- TaNb2Mo3 in P2/m: PET-MAD-S 1.6 (machine-learned potential) unit cell volume (Z = 1) 100.8 Å³
- K2RhC2 in P-3m1: r2SCAN+rVV10 unit cell volume 119.4 Å³, number of formula units Z 1, volume per atom 23.88 Å³
- BaVN2 in P4/nmm: r²SCAN unit cell volume 123.4 Å³, number of atoms in the cell 8
- WTi4C5 in R3m: r²SCAN unit cell volume (hexagonal axes) 345.5 Å³, number of atoms in the cell 30
- CdSnO3 in Pnma: GGA-PBEsol unit cell volume 241.5 Å³, number of formula units Z 4
- GaTaC2 in P3m1: GGA-PBE unit cell volume 165.9 Å³, number of formula units Z 3
- AgPO3 in R-3c: r²SCAN unit cell volume (hexagonal axes, Z = 6) 270.3 Å³
- NiCu3 in Pmmn: r2SCAN+rVV10 unit cell volume 88.11 Å³, number of atoms in the cell 8
- Zr4C3S in Cmmm: GGA-PBEsol unit cell volume 222.0 Å³, number of atoms in the cell 16
- Bi6TeO12 in P-1: r²SCAN unit cell volume (Z = 1) 305.7 Å³
- TaNb3C4 in C2/m: MACE-MPA-0 (machine-learned potential) unit cell volume 181.9 Å³, number of atoms in the cell 16
- Sr2ZrPbO6 in Amm2: GGA-PBEsol unit cell volume 294.8 Å³, number of atoms in the cell 20, volume per atom 14.74 Å³
- SrSnNbTiO6 in F-43m: GGA-PBE unit cell volume 514.1 Å³, number of formula units Z 4
- In3Ga2As2Sb3 in C2: GGA-PBEsol unit cell volume 590.5 Å³, number of formula units Z 2
- half-Heusler ZrPdSn: GGA-PBE (remark: doubtful: the cell isn't fully relaxed) unit cell volume 259.9 Å³, number of formula units Z 4
- Ti4CSb2P in P-3m1: r²SCAN unit cell volume 131.1 Å³, number of formula units Z 1
- Ga2TaO5 in Pna2_1: r²SCAN unit cell volume (64 atoms) 753.9 Å³, volume per atom 11.78 Å³
- Nb3Se2S4 in P4_2/n: GGA-PBEsol unit cell volume 746.3 Å³, number of formula units Z 4
- Ca4PuTe5 in I4/mmm: r2SCAN+rVV10 unit cell volume 638.6 Å³, number of atoms in the cell 20
- KNaAgI3 in Pmm2: PET-MAD-S 1.6 (machine-learned potential) unit cell volume (6 atoms) 233.3 Å³, volume per atom 38.88 Å³
- HfZrO4 in I41/a: GGA-PBEsol unit cell volume 262.7 Å³, number of atoms in the cell 24, volume per atom 10.94 Å³
- Hf3NbN4 in P-6m2: MACE-MPA-0 (machine-learned potential) unit cell volume (Z = 1) 91.07 Å³
- Bi3As2Se2 in P-1: r²SCAN unit cell volume 205.8 Å³, number of atoms in the cell 7
- MgCdPb2N4 in I-4: SevenNet-l3i5 (machine-learned potential) unit cell volume 265.4 Å³, number of formula units Z 2, volume per atom 16.59 Å³